Computed values

SrNi2Al9 in I41/amd, no. 141 by r2SCAN => ρ × λ (worst axis) 27.2 ×10⁻¹⁶ Ω m²
Ba2Pd2Zn3 in C2/m by r2SCAN => ρ × λ (worst axis) 26.8 ×10⁻¹⁶ Ω m²
Mg3Pd4Pt3P2 in Cmmm, no. 65 by r2SCAN => ρ × λ (worst axis) 20.5 ×10⁻¹⁶ Ω m²
Ca2Ag3Al4Sn in P-4m2, no. 115 by r2SCAN => ρ × λ (worst axis) 21.8 ×10⁻¹⁶ Ω m²
Ba2SrLaO4 in P2/m, no. 10 by r2SCAN => ρ × λ (worst axis) 28.6 ×10⁻¹⁶ Ω m²
NbPt8Zn2 in C2/m, no. 12 by r2SCAN => ρ × λ (worst axis) 21.4 ×10⁻¹⁶ Ω m²
Ca2NiCuAs2 in P-6m2, no. 187 by r2SCAN => ρ × λ (worst axis) 149 ×10⁻¹⁶ Ω m²
LaNiPdGa in P-6m2, no. 187 by r2SCAN => ρ × λ (worst axis) 17.2 ×10⁻¹⁶ Ω m²
Pd6SnSb in P4/mmm, no. 123 by r2SCAN => ρ × λ (worst axis) 24.6 ×10⁻¹⁶ Ω m²
Fe5CoGa2 in Pbam, no. 55 by r2SCAN => ρ × λ (worst axis) 17.7 ×10⁻¹⁶ Ω m², current spin polarization 67 %
W2Mn3Co in R-3m by r2SCAN => ρ × λ (worst axis) 14.1 ×10⁻¹⁶ Ω m², current spin polarization 15 %
MgFe6Ge6 in P6/mmm by r2SCAN => ρ × λ (worst axis) 48.6 ×10⁻¹⁶ Ω m²
Ta4Nb5Pd2 in P-1 by r2SCAN => ρ × λ (worst axis) 17.4 ×10⁻¹⁶ Ω m²
Hf4IrPd3 in Pm, no. 6 by r2SCAN => ρ × λ (worst axis) 20.2 ×10⁻¹⁶ Ω m²
RbAgHgBr5 in C2/c, no. 15 by r2SCAN+rVV10 => ρ × λ (worst axis) 483 ×10⁻¹⁶ Ω m²
Ti5Si2Te in I4/mcm, no. 140 by r2SCAN => ρ × λ (worst axis) 22.1 ×10⁻¹⁶ Ω m²